Computed values

| Crystal | Symmetry | Functional | Result |
|---|---|---|---|
| Cs9In5Si7O26 | R3 | r2SCANh | unit cell volume (hexagonal axes, 141 atoms) 2435 Å³; volume per atom 17.27 Å³ |
| Pb₂GeTe₃ | P3m1 | PBEsol | unit cell volume (12 atoms) 370.4 Å³ |
| Ti₃ZnPb₃Ge₂O₁₄ | P321 | r²SCAN | unit cell volume 316.7 Å³; number of formula units Z 1 |
| CrMoTaC | P4/nmm | r²SCAN | cell volume (Z = 8) 409.9 Å³ |
| GaAlSe₃ | Cc | r2SCAN+SOC | conventional cell volume 560.3 Å³; number of atoms in the cell 20 |
| TcBa₂H₇ | Cm | B1WC | unit cell volume 272.7 Å³; number of formula units Z 2 |
| Y₂CaGe₂ | P4/mbm | PBE | volume of the conventional unit cell 249.2 Å³; number of atoms in the cell 10 |
| BiTlSiS₄ | P2₁/c | r2SCAN+rVV10 | unit cell volume (Z = 4) 703.9 Å³; volume per atom 25.14 Å³ |
| CoNi2Bi2S2 | C2/m | r²SCAN | conventional cell volume 512.1 Å³; number of formula units Z 4 |
| HfO2 | Pca21 | SevenNet-l3i5 (machine-learned potential) | unit cell volume 135.2 Å³; number of atoms in the cell 12; volume per atom 11.27 Å³ |
| NaRb₂GeBr₅ | Cmc2₁ | r2SCAN+rVV10 | unit-cell volume (Z = 4) 1189 Å³; volume per atom 33.02 Å³ |
| GeO₂ (germanium dioxide) | P6₃/mmc | rigid-ion Morse (force field) | unit-cell volume (12 atoms) 249.6 Å³ |